Simulation summary

r2SCAN run on monoclinic AgTiF₅ (C2/c, #15) finished: computed electronic band gap = 1.91 eV
HSE06 run on Mn₂Ga₂Se₅, two-dimensional crystal, 2L, θ = 0°, Se aligned over a deeper Se atom (remark: doubtful) finished: computed electronic band gap = 0.45 eV
PBEsol run on rhombohedral In₂B₅P₃As₄ (R3m, #160), external pressure of 3 GPa finished: computed electronic band gap = 0.00 eV
HSE06 run on rhombohedral Tl₄La₃CeS₈ (R3̄m, #166) finished: computed electronic band gap = 2.54 eV
HSE06 run on hexagonal CaAgP (P6̄2m, #189) finished: computed electronic band gap = 0.15 eV
r²SCAN+SOC run on orthorhombic ScRhPtPd (Pmmm, #47) finished: computed electronic band gap = 0.00 eV
r2SCAN run on tetragonal Ba₂ZrSe₄ (P4₂/ncm, #138) finished: computed electronic band gap = 0.82 eV
PBEsol run on AgCuHgGeTe4 (I-4), +0.8% uniaxial strain along [110] finished: computed electronic band gap = 0.00 eV
HSE06 run on Ba2Cu2Cd2Te5 (P1), at 0.5 GPa finished: computed electronic band gap = 1.65 eV
HSE06 run on beta-Ge3N4 (P63/m), at 10 GPa finished: computed electronic band gap = 4.35 eV
r2SCAN run on tetragonal HfMoCu (P4/nmm, #129) finished: computed electronic band gap = 0.00 eV
r²SCAN+rVV10 run on KPaSe4 (Cmme) finished: computed electronic band gap = 0.37 eV